First-principles data

SevenNet-l3i5 (machine-learned potential) run on Sr2LaTaO6 (space group R-3) finished: unit cell volume (hexagonal axes, Z = 3) = 467.6 Å³
PBEsol run on PtCu8 (space group I4/mmm) finished: volume of the unit cell (Z = 2) = 212.5 Å³
GFN1-xTB (tight binding) run on Ga2Al2As3Sb (space group C2) finished: unit-cell volume = 381.8 Å³, number of formula units Z = 2
PBEsol run on MgNi2O4 (space group Fd-3m) finished: unit-cell volume = 554.7 Å³, number of atoms in the cell = 56
PBEsol run on Mo2ZnC (space group R-3m) finished: volume of the conventional unit cell (hexagonal axes) = 156.5 Å³, number of formula units Z = 3
HSE06 run on Mg2HgZnS4 (space group I-42m) finished: unit-cell volume = 362.6 Å³, number of atoms in the cell = 16
HSE06 run on Fe5Al3 (space group Im-3m) finished: conventional cell volume (16 atoms) = 210.0 Å³, volume per atom = 13.13 Å³
r2SCAN-L run on ScHfN (space group P-6m2) finished: cell volume V (Z = 2) = 92.32 Å³
rVV10 run on Ti2SnSe6 (space group P-3m1) finished: unit cell volume = 217.0 Å³, number of formula units Z = 1
PBEsol run on SnPb2SSe2 (space group P-3m1) finished: unit cell volume = 160.8 Å³, number of atoms in the cell = 6
SevenNet-0 (machine-learned potential) run on CdZnNI (space group R3m) finished: volume of the conventional unit cell (hexagonal axes) = 253.9 Å³, number of atoms in the cell = 12
r2SCAN+D3(BJ) run on Re2S3Se (space group R3m) finished: volume of the unit cell (hexagonal axes) = 675.3 Å³, number of atoms in the cell = 36
PBE run on Au2CuSn (space group P-6m2) finished: unit cell volume (4 atoms) = 83.03 Å³
optB86b-vdW run on TaSe2 (tantalum(IV) selenide) (space group R-3m) finished: cell volume (hexagonal axes, Z = 3) = 200.4 Å³
r2SCAN run on NiCu2In6 (space group P-3m1) finished: volume of the conventional unit cell = 182.7 Å³, number of atoms in the cell = 9
PBEsol run on NdCrO3 (neodymium orthochromite) (space group Pm-3m) (remark: not the ground state) finished: unit-cell volume (5 atoms) = 55.02 Å³
PBEsol run on Ti2CoIr3 (space group R-3m) finished: cell volume V (hexagonal axes) = 261.5 Å³, number of atoms in the cell = 18
r2SCAN run on SnZrSe3 (space group R3m) finished: unit cell volume (hexagonal axes, 15 atoms) = 454.4 Å³
r2SCAN run on Li7Sn2 (space group Cmmm) finished: volume of the conventional unit cell = 637.6 Å³, number of formula units Z = 4, volume per atom = 17.71 Å³
PBEsol run on LiMgPdCu (space group P4/nmm) finished: unit cell volume (Z = 2) = 110.7 Å³
r2SCAN run on ScNbC2 (space group R-3m) finished: volume of the conventional unit cell (hexagonal axes, 12 atoms) = 141.3 Å³
PBE run on Au2In (space group P63/mmc) finished: unit cell volume (Z = 2) = 118.1 Å³, volume per atom = 19.68 Å³
rVV10 run on C3H12AlN (space group R3m) finished: cell volume V (hexagonal axes, 51 atoms) = 469.1 Å³
rev-vdW-DF2 run on Ge3C (space group Imm2) finished: cell volume V (16 atoms) = 276.9 Å³
r2SCAN+D3(BJ)-ATM run on TaIrO4 (space group C2/m) finished: volume of the unit cell (Z = 4) = 315.8 Å³, volume per atom = 13.16 Å³
r2SCAN run on ScCoZn (space group P-62m) finished: unit cell volume = 138.2 Å³, number of atoms in the cell = 9
r2SCAN+D4 run on orthorhombic lanthanum gallium oxide finished: cell volume V (20 atoms) = 234.6 Å³, volume per atom = 11.73 Å³
r2SCAN run on Fe3Pb (space group Fm-3m) finished: cell volume (16 atoms) = 235.1 Å³
PBEsol run on Cd4TeSe3 (space group P-43m) finished: unit cell volume (8 atoms) = 237.5 Å³
r2SCAN run on U2Ni3B (space group P6_3/mmc) finished: volume of the conventional unit cell (Z = 2) = 159.6 Å³
revPBE+D3 run on H3PO4 (orthophosphoric acid) (space group P2_1/c) finished: conventional cell volume = 322.9 Å³, number of formula units Z = 4, volume per atom = 10.09 Å³
rSCAN run on TiAlO3 (space group R3m) finished: volume of the conventional unit cell (hexagonal axes, Z = 3) = 153.1 Å³, volume per atom = 10.21 Å³